First-principles data

compound & system & functional & remark & result \\
\hline
NiGe(010)/Ge(001) interface with Sc substituted for Ni & 1.55 x 10^14 cm^-2 & DFT-HSE06 & another sort of site lies lower; a lone dopant may differ; an idealized interface; the same calculation in r2SCAN failed its lab check & relative energy (Ni site in the 2nd atomic layer of NiGe vs. main interface site) 0.00 eV; relative energy (Ge site in the 2nd atomic layer of NiGe vs. main interface site) -0.14 eV; ΔE (substituting for Ni in bulk NiGe, relative to the main interface site) 1.45 eV \\
NiSi(101)/Si(111) interface with Y substituted for Ni & 1.95 x 10^14 cm^-2 & DFT-HSE06 & another sort of site lies lower; a lone dopant may differ; an idealized interface; the same calculation in r2SCAN failed its lab check & energy change on moving from the main interface site to an interstitial site in the interface -0.43 eV; relative energy (Ni site in the 2nd atomic layer of NiSi vs. main interface site) 0.00 eV; ΔE (substituting for Ni in bulk NiSi, relative to the main interface site) 2.87 eV \\
Sb_Si substitutional impurity at the NiSi2(001)∥Si(001) interface & 1.69 x 10^14 cm^-2 & DFT-r2SCAN & an idealized interface; this method failed its lab check & relative energy E_rel on an interior Si lattice site (main interface site taken as zero) 0.21 eV; energy change on moving the dopant from the main interface site to the Si lattice site in the seventh atomic layer on the Si side 0.16 eV; energy at the substitutional site in the third Si atomic layer relative to the main interface site 0.00 eV; energy at the substitutional site in the second Si atomic layer relative to the main interface site 0.18 eV; relative energy when substituting for Si in the first Si atomic layer (main interface site = 0) 0.37 eV; relative energy (Si site in the 2nd atomic layer of NiSi2 vs. main interface site) 0.20 eV \\
Pt substituting for Ti at the interface between Ti3SiC2(0001) and 4H-SiC(0001) & 3.05 x 10^14 cm^-2 & DFT-HSE06 & an idealized interface; the same calculation in r2SCAN failed its lab check on Si and Ge & total energy with the impurity replacing Ti in the first atomic layer of Ti3SiC2 minus that with it at the main interface site 0.00 eV; ΔE (substituting for Ti in bulk Ti3SiC2, relative to the main interface site) -0.29 eV \\